Calculated properties

Task: estimate the r2SCAN result for LuScTe₂ [P3̄m1, trigonal].
Answer: V/N 26 Å3/atom

Q: What does r2SCAN give for HfPd₆Al₅ [Immm, orthorhombic]?
A: The V/N is 15 Å3/atom.

Q: What does r²SCAN+rVV10 give for K3Y3PuSe8 [R-3m]?
A: The V/N is 30 Å3/atom.

Q: What does PBEsol give for ordered CaZr₀.₅Ti₀.₅N₂ [P4mm, tetragonal]?
A: The V/N is 14 Å3/atom.